According to GGA-PBEsol, half-Heusler VCoSn has a unit cell volume (12 atoms) of 188.2 Å³.

According to HSE06, monoclinic Pt$_{4}$AgPdGe$_{2}$ (space group No. 8) has a unit cell volume (16 atoms) of 247.4 Å³ and a volume per atom of 15.46 Å³.

According to r²SCAN, hexagonal Hf$_{5}$Tl$_{2}$B$_{8}$ (space group No. 187) has a unit cell volume of 382.5 Å³, a number of formula units Z of 2 and a volume per atom of 12.75 Å³.

At the vdW-DF-cx level, tetragonal TlAgTe$_{2}$ (space group No. 119) shows a unit cell volume of 224.1 Å³ and a number of formula units Z of 2.